Calculated properties

1. lead hexafluorozirconate (Cmme, #67): r2SCAN, harmonic r2SCAN-calculated lowest optical vibrational frequency at Γ (minus sign for imaginary modes) -28 cm⁻¹, r2SCAN frequency of the highest-lying Γ phonon before the LO-TO correction 558 cm⁻¹, lowest phonon frequency at cell-doubling wave vectors from r2SCAN (negative values denote imaginary modes) 37 cm⁻¹, wavenumber of the largest imaginary mode at the r²SCAN level (written as negative, 0 if absent) -28 cm⁻¹, highest phonon frequency calculated with r2SCAN 598 cm⁻¹
2. potassium cyanide (C2/m, #12): r2SCAN, harmonic r2SCAN-calculated lowest optical vibrational frequency at Γ (minus sign for imaginary modes) -100 cm⁻¹, r2SCAN frequency of the highest-lying Γ phonon before the LO-TO correction 2267 cm⁻¹, lowest phonon frequency at cell-doubling wave vectors from r2SCAN (negative values denote imaginary modes) -100 cm⁻¹, wavenumber of the largest imaginary mode at the r²SCAN level (written as negative, 0 if absent) -100 cm⁻¹, highest phonon frequency calculated with r2SCAN 2319 cm⁻¹